| compound | symmetry | system | functional | remark | result |
|---|---|---|---|---|---|
| RuRh2Ga4 | I4/mmm, #139 | - | r2SCAN | - | unscreened free-electron (Drude) plasma energy 4.37 eV; minimum Drude plasma frequency over polarization directions 3.93 eV; lowest plasmon energy 18.43 eV; total solar absorptance of an opaque surface 42 %; fraction of daylight transmitted by a 10-nm-thick film 23 %; hyperbolic window width 0.00 eV |
| Bi14O20(SO4) | Cm, #8 | - | r²SCAN with spin–orbit coupling | - | VB spin splitting 22 meV; linear-in-k valence-band spin-splitting parameter 0.13 eV Å; CB spin splitting 0.00 meV; conduction-band spin-splitting constant α 0.12 eV Å |
| Bi2MgF12 | P-1, #2 | conduction electrons | HSE06 with spin–orbit coupling | - | max. power factor/τ (T = 300 K) 3.8 ×10¹⁰ W/(m K² s); max. power factor/τ (T = 600 K) 10 ×10¹⁰ W/(m K² s); max. power factor/τ (T = 900 K) 16 ×10¹⁰ W/(m K² s) |
| CuNi2(PO4)2 | P21/c, #14 | - | r²SCAN+U | - | magnitude of the Ni quadrupole coupling constant 21.2 MHz; highest Ni NQR frequency 10.8 MHz; principal EFG component Vzz at the P site -2.03 ×10²¹ V/m²; P-site field-gradient asymmetry parameter 0.38 |
| Ba2Sc2Se5 | Cmcm | - | r2SCAN | - | mean atomic volume 28.6 A^3/atom |
| (010)-oriented Sr2VO4Cl surface | Pbcm, #57 | Sr-terminated, with 2 O beneath | r2SCAN | - | displacement of surface strontium atoms away from the middle of the slab -0.36 Å |
| rock-salt HfN | Fm-3m | (100) surface | the study of adsorption in HSE06 (starting from r²SCAN's structures) | - | Ead of H using HSE06 -0.66 eV; Ead of N using HSE06 0.11 eV; E_ads(H) − E_ads(N) (HSE06) -0.77 eV |
| Ni4Au3 | I4/mmm, #139 | spins ferromagnetic | r2SCAN | - | electronic DOS in a window of about ±0.4 eV centered on the Fermi energy 0.836 states/eV per atom; spin polarization ratio near the Fermi energy -62.67 %; largest single-site spin moment (m_max) 0.752 μB |
| ZrNCl/MoS2 heterobilayer | - | - | r²SCAN+rVV10 | - | binding energy per unit area 14.72 meV/Å²; vertical distance between the layers 3.336 Å; interfacial dipole -0.088 eV |
| KCa4(BO3)3 | Ama2 | N on O's site, site 8c at 0.03 0.4 0.29, in the growth that favours it most | r²SCAN with HSE06 band edges | - | defect formation energy at mid-gap 1.51 eV |
| ZrPt5As | P4/mmm, #123 | Sn on the As site (Sn_As), 1 in 4 | HSE06 | - | electronic DOS in a window of about ±0.4 eV centered on the Fermi energy 0.294 states/eV per atom |
| Bi2GeO5 | Cmc21, #36 | Pb on the Bi site (Pb_Bi), in the growth that favours it most | r²SCAN with HSE06 band edges | further charges may be stable | defect formation energy at mid-gap 0.44 eV |
| KPrTe2 | R-3m, #166 | - | r²SCAN+rVV10 | 4f moments left out | magnetic moment 0.00 μ_B/atom |
| Cs4SrCa3Br12 | Im-3m | - | r²SCAN+rVV10 | - | me* (DOS) 0.35 m0; electron effective density of states (Nc) at 300 K 5.3e+18 cm^-3; gap to the next-higher conduction band 0.20 eV; hole effective mass 2.1 m0; valence band DOS mass 7.4 m0; effective valence band density of states (300 K) 5e+20 cm^-3 |
| ZrNbO4 | C2/m | - | r2SCAN | - | mean atomic volume 14.0 A^3/atom |
| Cr3NiN | P21/m, #11 | - | r2SCAN | - | magnetic moment 0.00 μ_B/atom |
| Ba5HfN4F2 | Amm2, #38 | - | r2SCAN | - | mean atomic volume 22.0 A^3/atom |
| HfZr4Cu | P4/mmm, #123 | - | r2SCAN | - | DOS at the Fermi level 1.12 per eV per atom |
| Cd2Zn3Se3Te2 | R3m, #160 | +0.5% biaxial strain in the (11-20) plane | Stillinger-Weber (force field) | - | strain energy per atom 0.429 meV/atom; half-trace of the in-plane stress tensor (compression negative) 0.512 GPa |
| CaMgPd2Si2 | P-3m1, #164 | - | HISS | - | theoretical E_gap 0.00 eV |
| Ba2CaPd3O6 | Fmmm | N on O's site, site 16m at 0 0.12 0.19 | r²SCAN with HSE06 band edges | - | trap level Et − Ev (0/-) 1.47 eV; trap depth Ec − Et (0/-) 1.59 eV |
| Y3SnTe2 | C2/c | - | r²SCAN+rVV10 | - | average interband ε₂ between 800 and 2500 nm 4.3 |
| Sc6CN2 | C2/m, #12 | - | MACE-MPA-0 (machine-learned potential) | - | mean atomic volume 16.5 A^3/atom |
| SrEuNiO2Br2 | I4mm | - | r²SCAN+U | - | magnetic moment 0.00 μ_B/atom |